Computed values

## monoclinic K<sub>2</sub>FeP<sub>2</sub>S<sub>6</sub> (P2<sub>1</sub>/c)
r2SCAN meta-GGA results
bulk over shear modulus: 1.84
longitudinal sound speed: 3.59 km/s
transverse sound speed: 2.01 km/s
mean sound speed: 2.24 km/s
Debye temperature: 229 K
minimum lattice thermal conductivity: 0.50 W/(m K)

## tetragonal ScNb<sub>2</sub>Ru<sub>3</sub> (P4/mmm)
r2SCAN meta-GGA results
remark: metallic, and in good metals electrons carry most of the heat
bulk over shear modulus: 2.60
longitudinal sound speed: 5.83 km/s
transverse sound speed: 2.94 km/s
mean sound speed: 3.30 km/s
Debye temperature: 390 K
minimum lattice thermal conductivity: 1.0 W/(m K)

## β-lead(II) oxide
r²SCAN+rVV10 results
bulk over shear modulus: 1.99
longitudinal sound speed: 2.26 km/s
transverse sound speed: 1.24 km/s
mean sound speed: 1.38 km/s
Debye temperature: 154 K
minimum lattice thermal conductivity: 0.37 W/(m K)

## hexagonal V<sub>4</sub>GeC<sub>2</sub>As (P-6m2)
r2SCAN meta-GGA results
remark: metallic, and in good metals electrons carry most of the heat
bulk over shear modulus: 1.93
longitudinal sound speed: 7.21 km/s
transverse sound speed: 3.99 km/s
mean sound speed: 4.45 km/s
Debye temperature: 582 K
minimum lattice thermal conductivity: 1.6 W/(m K)

## rhombohedral La<sub>3</sub>Pd<sub>2</sub>Pt<sub>7</sub> (R-3m)
r2SCAN meta-GGA results
remark: metallic, and in good metals electrons carry most of the heat
bulk over shear modulus: 3.04
longitudinal sound speed: 4.02 km/s
transverse sound speed: 1.92 km/s
mean sound speed: 2.16 km/s
Debye temperature: 240 K
minimum lattice thermal conductivity: 0.61 W/(m K)

## tetragonal La<sub>6</sub>PdCu (I4/mmm)
r2SCAN meta-GGA results
remark: metallic, and in good metals electrons carry most of the heat
bulk over shear modulus: 2.16
longitudinal sound speed: 3.01 km/s
transverse sound speed: 1.61 km/s
mean sound speed: 1.80 km/s
Debye temperature: 170 K
minimum lattice thermal conductivity: 0.35 W/(m K)

## orthorhombic EuIr<sub>2</sub>B<sub>2</sub> (Fddd)
r2SCAN meta-GGA results
remark: metallic, and in good metals electrons carry most of the heat
bulk over shear modulus: 2.75
longitudinal sound speed: 4.75 km/s
transverse sound speed: 2.35 km/s
mean sound speed: 2.64 km/s
Debye temperature: 318 K
minimum lattice thermal conductivity: 0.86 W/(m K)

## orthorhombic YCu<sub>5</sub>Al<sub>7</sub> (Imm2)
r2SCAN meta-GGA results
remark: metallic, and in good metals electrons carry most of the heat
bulk over shear modulus: 1.45
longitudinal sound speed: 6.64 km/s
transverse sound speed: 3.98 km/s
mean sound speed: 4.41 km/s
Debye temperature: 537 K
minimum lattice thermal conductivity: 1.4 W/(m K)

## tetragonal AgIn<sub>8</sub> (I4/mmm)
r2SCAN meta-GGA results
remark: metallic, and in good metals electrons carry most of the heat
bulk over shear modulus: 8.00
longitudinal sound speed: 2.64 km/s
transverse sound speed: 0.87 km/s
mean sound speed: 0.98 km/s
Debye temperature: 100 K
minimum lattice thermal conductivity: 0.29 W/(m K)

## Sr3Cu2TaO9 (P-3m1)
r2SCAN meta-GGA results
remark: metallic, and in good metals electrons carry most of the heat
bulk over shear modulus: 1.88
longitudinal sound speed: 6.34 km/s
transverse sound speed: 3.54 km/s
mean sound speed: 3.94 km/s
Debye temperature: 515 K
minimum lattice thermal conductivity: 1.4 W/(m K)

## Rb3Fe2S4 (Pnma)
r²SCAN+rVV10 results
bulk over shear modulus: 1.92
longitudinal sound speed: 3.68 km/s
transverse sound speed: 2.04 km/s
mean sound speed: 2.27 km/s
Debye temperature: 226 K
minimum lattice thermal conductivity: 0.48 W/(m K)

## La5Cu4P4O4Cl2 (I4/mmm)
r2SCAN meta-GGA results
remark: metallic, and in good metals electrons carry most of the heat
bulk over shear modulus: 1.94
longitudinal sound speed: 4.94 km/s
transverse sound speed: 2.73 km/s
mean sound speed: 3.04 km/s
Debye temperature: 347 K
minimum lattice thermal conductivity: 0.85 W/(m K)

## spurrite Ca<sub>5</sub>Si<sub>2</sub>O<sub>8</sub>(CO<sub>3</sub>)
r2SCAN meta-GGA results
bulk over shear modulus: 1.69
longitudinal sound speed: 7.03 km/s
transverse sound speed: 4.04 km/s
mean sound speed: 4.49 km/s
Debye temperature: 572 K
minimum lattice thermal conductivity: 1.5 W/(m K)

## monoclinic C<sub>9</sub>H<sub>13</sub>NO<sub>2</sub>S (P2<sub>1</sub>)
r²SCAN+rVV10 results
bulk over shear modulus: 1.95
longitudinal sound speed: 3.89 km/s
transverse sound speed: 2.15 km/s
mean sound speed: 2.39 km/s
Debye temperature: 344 K
minimum lattice thermal conductivity: 1.1 W/(m K)

## monoclinic BaMgCoF<sub>6</sub> (C2/c)
r²SCAN+U results
bulk over shear modulus: 2.78
longitudinal sound speed: 4.93 km/s
transverse sound speed: 2.43 km/s
mean sound speed: 2.73 km/s
Debye temperature: 327 K
minimum lattice thermal conductivity: 0.88 W/(m K)

## monoclinic Ni<sub>2</sub>Rh<sub>2</sub>Zn (C2/m)
r2SCAN meta-GGA results
remark: metallic, and in good metals electrons carry most of the heat
bulk over shear modulus: 2.48
longitudinal sound speed: 5.54 km/s
transverse sound speed: 2.83 km/s
mean sound speed: 3.18 km/s
Debye temperature: 408 K
minimum lattice thermal conductivity: 1.2 W/(m K)

## monoclinic SrTeO<sub>3</sub>·H<sub>2</sub>O (P2<sub>1</sub>/c)
r²SCAN+rVV10 results
bulk over shear modulus: 2.59
longitudinal sound speed: 3.87 km/s
transverse sound speed: 1.95 km/s
mean sound speed: 2.19 km/s
Debye temperature: 274 K
minimum lattice thermal conductivity: 0.76 W/(m K)

## rhombohedral Ce<sub>8</sub>Re<sub>13</sub>B<sub>12</sub> (R-3m)
r2SCAN meta-GGA results
remark: metallic, and in good metals electrons carry most of the heat
bulk over shear modulus: 2.59
longitudinal sound speed: 5.12 km/s
transverse sound speed: 2.59 km/s
mean sound speed: 2.90 km/s
Debye temperature: 356 K
minimum lattice thermal conductivity: 0.97 W/(m K)

## Ba2Mg3In4Ga (P-4m2)
r2SCAN meta-GGA results
remark: metallic, and in good metals electrons carry most of the heat
bulk over shear modulus: 1.82
longitudinal sound speed: 3.55 km/s
transverse sound speed: 2.00 km/s
mean sound speed: 2.22 km/s
Debye temperature: 216 K
minimum lattice thermal conductivity: 0.45 W/(m K)

## tetragonal NH<sub>4</sub>InCl<sub>4</sub> (I4<sub>1</sub>/a)
r²SCAN+rVV10 results
bulk over shear modulus: 2.76
longitudinal sound speed: 3.14 km/s
transverse sound speed: 1.55 km/s
mean sound speed: 1.74 km/s
Debye temperature: 197 K
minimum lattice thermal conductivity: 0.50 W/(m K)

## Ga2Co3Tb (P6/mmm)
r2SCAN meta-GGA results
remark: metallic, and in good metals electrons carry most of the heat
bulk over shear modulus: 2.26
longitudinal sound speed: 4.86 km/s
transverse sound speed: 2.57 km/s
mean sound speed: 2.87 km/s
Debye temperature: 348 K
minimum lattice thermal conductivity: 0.92 W/(m K)

## Nb2Cu2GeSi (P4mm)
r2SCAN meta-GGA results
remark: metallic, and in good metals electrons carry most of the heat
bulk over shear modulus: 1.95
longitudinal sound speed: 6.26 km/s
transverse sound speed: 3.46 km/s
mean sound speed: 3.85 km/s
Debye temperature: 472 K
minimum lattice thermal conductivity: 1.2 W/(m K)

## orthorhombic tungsten hexafluoride (Pnma)
r²SCAN+rVV10 results
bulk over shear modulus: 1.51
longitudinal sound speed: 2.33 km/s
transverse sound speed: 1.38 km/s
mean sound speed: 1.53 km/s
Debye temperature: 192 K
minimum lattice thermal conductivity: 0.50 W/(m K)

## hexagonal Zr<sub>4</sub>InSbN<sub>2</sub> (P-6m2)
r2SCAN meta-GGA results
remark: metallic, and in good metals electrons carry most of the heat
bulk over shear modulus: 2.26
longitudinal sound speed: 5.50 km/s
transverse sound speed: 2.90 km/s
mean sound speed: 3.24 km/s
Debye temperature: 372 K
minimum lattice thermal conductivity: 0.93 W/(m K)